Calculations on Ag2Ga2TeS3 (space group C2) with AMSET without the carriers' screening of phonons (r2SCAN's bands fitted to HSE06's, with spin-orbit coupling) yield a Fröhlich scattering fraction for electrons in the impurity-free crystal at 600 K of 94 %, an n-type power factor anisotropy at 600 K (AMSET, best-axis peak over worst-axis value at the same doping) of 1.1, a maximum n-type power factor along the best axis at 600 K (AMSET) of 5.1 μW/(cm K²), a σ (AMSET, ne = 10¹⁹ cm⁻³, T = 600 K) of 149 S/cm and an AMSET carrier mobility at an n-type doping level of 10¹⁹ cm⁻³ and T = 600 K of 93 cm²/Vs.